DFT results

1. Hf5Ge4 (Pnma, #62), evaluated at temperature T = 600 K: DFT-r2SCAN (remark: metallic, and in good metals electrons carry most of the heat; the lattice part leaves out scattering by electrons, so may be too high) single-grain lattice thermal conductivity κl (a axis, 100 nm grain) 1.5 W/mK, lattice contribution to the thermal conductivity along b within one grain of size 100 nm 1.4 W/mK, lattice thermal conductivity along the c axis within a single 100 nm grain 1.3 W/mK
2. Te2O3F2 (P-1, #2), evaluated at temperature T = 300 K: r2SCAN+rVV10 single-grain lattice thermal conductivity κl (a axis, 100 nm grain) 2.2 W/mK, lattice contribution to the thermal conductivity along b within one grain of size 100 nm 2.7 W/mK, lattice thermal conductivity along the c axis within a single 100 nm grain 2.2 W/mK
3. NaCrGe2O6 (C2/c), at 600 K: r2SCAN+U single-grain lattice thermal conductivity κl (a axis, 100 nm grain) 1.9 W/mK, lattice contribution to the thermal conductivity along b within one grain of size 100 nm 2.1 W/mK, lattice thermal conductivity along the c axis within a single 100 nm grain 2.8 W/mK
4. NaAlP2S6 (Fdd2), at 600 K: DFT-r2SCAN single-grain lattice thermal conductivity κl (a axis, 100 nm grain) 0.62 W/mK, lattice contribution to the thermal conductivity along b within one grain of size 100 nm 0.99 W/mK, lattice thermal conductivity along the c axis within a single 100 nm grain 1.2 W/mK